DFT results

ScHfN2 (I41/amd)
functional: r2SCAN
volume of the conventional unit cell: 182.9 Å³
number of atoms in the cell: 16
volume per atom: 11.43 Å³

ScAlGe (Cmcm)
functional: r2SCAN
cell volume V: 214.6 Å³
number of formula units Z: 4
volume per atom: 17.88 Å³

AlY₃N₄ (R3m)
functional: HSE06
unit cell volume (hexagonal axes, Z = 3): 388.9 Å³
volume per atom: 16.21 Å³

Pt₄SSe₇ (P3m1)
functional: BEEF-vdW
remark: doubtful: it relaxed to a cell whose proportions differ from the given one's by over 8%
unit cell volume: 289.8 Å³
number of formula units Z: 1

Al₄CoAs₄Se (R3m)
functional: PET-OMat-S (machine-learned potential)
conventional cell volume (hexagonal axes, Z = 3): 691.7 Å³
volume per atom: 23.06 Å³

PdTeSe (C2/m)
functional: PBE
volume of the unit cell (12 atoms): 273.3 Å³

Zr3TiZn2N2 (Pm)
functional: PBEsol
unit cell volume: 119.0 Å³
number of atoms in the cell: 8

Zn₂HgCdTe₄ (Pm)
functional: GAM
unit cell volume: 281.5 Å³
number of formula units Z: 1
volume per atom: 35.18 Å³

Cu₅Ta (Cmmm)
functional: r2SCAN+rVV10
unit-cell volume: 150.8 Å³
number of formula units Z: 2

Pb₃La₆O₂ (I4/mmm)
functional: HSE06
volume of the conventional unit cell: 649.6 Å³
number of formula units Z: 2
volume per atom: 29.53 Å³

NiMnSbSe (P3m1)
functional: r2SCAN+rVV10
volume of the conventional unit cell (4 atoms): 72.88 Å³
volume per atom: 18.22 Å³

chalcopyrite MgSiAs₂
functional: PBEsol
volume of the conventional unit cell (16 atoms): 374.1 Å³

SnSi5Ge6 (C2)
functional: PBEsol
unit cell volume (Z = 2): 538.8 Å³

FeCuCaGe₂ (I4̄m2)
functional: r2SCAN
remark: not the ground state; doubtful
unit cell volume (Z = 2): 174.4 Å³

ZnCdGaNO2 (P21)
functional: PBEsol
volume of the unit cell (Z = 2): 155.3 Å³

CuIrRh₂ (P4/mmm)
functional: r2SCAN
unit cell volume: 53.40 Å³
number of formula units Z: 1
volume per atom: 13.35 Å³